Simulation summary

## Rh2CuSi (No. 225), Ru_Rh defect, 1/16 substitution
DFT-r2SCAN results
electronic density of states near the Fermi level (within about 0.4 eV): 0.493 states/eV per atom

## Ca2Zn7Al (No. 115), Ta_Ca defect, 1/8 substitution
HISS results
electronic density of states near the Fermi level (within about 0.4 eV): 0.349 states/eV per atom

## IrAl3 (No. 194), Co_Al defect (11-fold site), dopant: Co, 1.85%
DFT-PBEsol results
electronic density of states near the Fermi level (within about 0.4 eV): 0.189 states/eV per atom

## Cr2Ti3NbN6 (No. 156), neutral O_i defect, calculated in a cell of 48 atoms
DFT-PBEsol results
electronic density of states near the Fermi level (within about 0.4 eV): 0.451 states/eV per atom
spin polarization near the Fermi level: 3.21 %
net magnetic moment of the simulation cell (spin only): 15.14 μB
maximum spin magnetic moment on a single atom: 1.851 μB

## CoNi7Ge4 (No. 6), neutral V_Ni defect (site 5 of 7), calculated in a cell of 24 atoms
DFT-PBEsol results
electronic density of states near the Fermi level (within about 0.4 eV): 0.504 states/eV per atom

## La3Fe2Cu2Si4 (No. 71), neutral Cu_La defect (15-fold site), calculated in a cell of 33 atoms
DFT-HSE06 results
electronic density of states near the Fermi level (within about 0.4 eV): 0.413 states/eV per atom

## Ga3B2SbN3As3 (No. 157)
DFT (LDA) results
electronic density of states near the Fermi level (within about 0.4 eV): 0.214 states/eV per atom

## ditantalum silicide (No. 140), Pd_Ta defect, 1/16 substitution
r2SCAN+D3(BJ)+SOC results
electronic density of states near the Fermi level (within about 0.4 eV): 0.486 states/eV per atom

## Ba3Hf3As2P4 (No. 2)
HISS results
electronic density of states near the Fermi level (within about 0.4 eV): 0.073 states/eV per atom
mixing enthalpy with respect to R-3m BaHfAs2 and R-3m BaHfP2: 2.735 meV atom⁻¹

## RhIn5 (No. 51), Pb_In defect (site 2 of 4), 1/20 substitution
DFT-r2SCAN results
electronic density of states near the Fermi level (within about 0.4 eV): 0.337 states/eV per atom

## Hf4Se7Te (P3m1), -1.5% biaxial strain in the (0001) plane
vdW-DF-cx results
electronic density of states near the Fermi level (within about 0.4 eV): 0.179 states/eV per atom